We ran r²SCAN on Pt$_5$Mo (#65) (remark: metallic, and in good metals electrons carry most of the heat) and found that its B/G is 2.91, its v$_l$ is 4.51 km s⁻¹, its shear wave velocity is 2.19 km s⁻¹, its mean sound velocity v$_m$ is 2.46 km s⁻¹, its Debye temperature (Θ$_D$) is 295 K and its minimum lattice contribution to the thermal conductivity is 0.80 W m-1 K-1.

When VCeF$_6$ (#12) is calculated with r2SCAN+U, the mean atoms-in-molecules (AIM) basin volume for Ce is 19.0 Å3, the mean atoms-in-molecules (AIM) basin volume for V is 7.8 Å3 and the mean atoms-in-molecules (AIM) basin volume for F is 17.1 Å3.

We ran r²SCAN on the (010) surface of LiLa2OsO6 (P21/c) (ending in O over O) and found that its outward shift δz of outer O atoms with respect to mid-slab is -0.23 angstrom.

When InNbRu$_2$ (#225) (temperature: 300) is calculated with Boltzmann equation in PET-MAD, on a structure that the potential relaxed and DFT didn't (remark: without scattering by electrons), the MLIP-BTE ⟨κ$_{lat}$⟩ at 300 K is 18.58 W m-1 K-1, the κ$_L$ along the highest-κ$_L$ direction (BTE, MLIP, 300 K) is 18.58 W m-1 K-1, the LTC in the most thermally resistive direction at 300 K from the phonon Boltzmann equation with MLIP force constants is 18.58 W m-1 K-1, the κ$_L$,max/κ$_L$,min at 300 K (MLIP, BTE) is 1.00, the κ$_L$,avg (300 K, isotopically pure, BTE, MLIP) is 20.87 W m-1 K-1 and the phonon thermal conductivity along a at 300 K from the BTE with MLIP force constants is 18.58 W m-1 K-1.

When GeBrI (#12) is calculated with rVV10 (remark: without LO-TO splitting), the maximum zone-center phonon frequency (no LO-TO splitting) is 172 cm-1.

We ran DFT-LDA on HfNbC (#156) and found that its enthalpy of formation is -0.60 eV atom⁻¹.

We ran r²SCAN on Zn$_4$PdCa$_2$Si$_3$ (#115) and found that its nearest-neighbour bond length d(Zn–Si) is 2.39 angstrom, its nearest-neighbour bond length d(Pd–Zn) is 2.52 angstrom and its nearest-neighbour bond length d(Ca–Zn) is 3.12 angstrom.

We ran r2SCAN+rVV10 on Y3BiSe6 (P21/m) and found that its E$_{hull}$ is 29 meV/atom, its E$_{coh}$ is 4.90 eV atom⁻¹, its mass density is 5.86 g/cm^3 and its energy of formation including the spin-orbit interaction is -1.696 eV atom⁻¹.

When NiPdCo$_2$Fe$_4$ (#99) is calculated with GGA-PBEsol, the atomic volume is 11.5 Å3/atom.

We ran r²SCAN on MoNbSi$_2$ (#44) and found that its electron-phonon resistivity at 300 K is 47.7 uOhm cm.

When α-Ca is calculated with optB88-vdW, the cell parameter a is 5.441 angstrom. In experiments on it, a = 5.588 Å (ccp, 298 K, average of several determinations).

When SnCu$_2$Hf$_2$ (#127) is calculated with r²SCAN, the occupation n_5d per Hf atom is 3.1, the barycentre of the filled part of the Hf 5d band referenced to the Fermi energy is -2.41 eV, the occupation n_3d per Cu atom is 9.6, the barycentre of the filled part of the Cu 3d band referenced to the Fermi energy is -3.87 eV, the occupation n_5s per Sn atom is 1.3 and the barycentre of the filled part of the Sn 5s band referenced to the Fermi energy is -8.59 eV.